Simulation summary

Q: What does PET-OMAD-S (machine-learned potential) give for MgPb2S2Se in I4/mmm?
A: The lowest optical-branch frequency at the BZ center (negative for an imaginary mode) is 33.20 1/cm.

Task: estimate the DFT (PBEsol) result for MgGeAs2 in I-42d (at 1.5 GPa).
Answer: lowest optical-branch frequency at the BZ center (negative for an imaginary mode) 57.87 1/cm

Task: estimate the MACE-MPA-0 (machine-learned potential) result for In3Al2As3Sb2 in R3m (under biaxial strain of -1.5% in the (10-10) plane).
Answer: lowest optical-branch frequency at the BZ center (negative for an imaginary mode) 24.98 1/cm

Q: What does DFT (PBEsol) give for TiNbWN3 in P-6?
A: The lowest optical-branch frequency at the BZ center (negative for an imaginary mode) is 245.6 1/cm.

Q: What does r2SCAN meta-GGA give for δ′-Ti2N in I41/amd (+1% biaxial strain in the (001) plane)?
A: The lowest optical-branch frequency at the BZ center (negative for an imaginary mode) is 216.4 1/cm.

Q: What does r2SCAN meta-GGA give for Sr3PbSe4 in P4/mmm?
A: The lowest optical-branch frequency at the BZ center (negative for an imaginary mode) is 10.57 1/cm, the average high-frequency dielectric constant is 6.803 and the long-wavelength index of refraction (isotropic average) is 2.608.

Task: estimate the DFT (PBEsol) result for L12 FePd3 (at 10 GPa).
Answer: lowest optical-branch frequency at the BZ center (negative for an imaginary mode) 150.8 1/cm

Q: What does MACE-MPA-0 (machine-learned potential) give for aluminum monoxycarbide (Al2CO) in R-3m (under biaxial strain of +3% in the (11-20) plane)?
A: The lowest optical-branch frequency at the BZ center (negative for an imaginary mode) is 99.12 1/cm.

Task: estimate the PET-MAD-S 1.6 (machine-learned potential) result for V2Al in Cmcm (under biaxial strain of +1% in the (010) plane).
Answer: lowest optical-branch frequency at the BZ center (negative for an imaginary mode) 148.8 1/cm

Task: estimate the DFT (PBEsol) result for Ti2GeO6 in P-31m.
Answer: lowest optical-branch frequency at the BZ center (negative for an imaginary mode) -51.59 1/cm, average high-frequency dielectric constant 6.877, long-wavelength index of refraction (isotropic average) 2.623 and optical anisotropy Δn (ne − no) -0.360

Task: estimate the DFT (PBEsol) result for zinc-blende CdSe in F-43m (+1.5% uniaxial strain along [110]).
Answer: lowest optical-branch frequency at the BZ center (negative for an imaginary mode) 163.9 1/cm

Q: What does SevenNet-l3i5 (machine-learned potential) give for TiNb2Mn3 in P4/mmm (+1% uniaxial strain along [100])?
A: The lowest optical-branch frequency at the BZ center (negative for an imaginary mode) is 79.93 1/cm.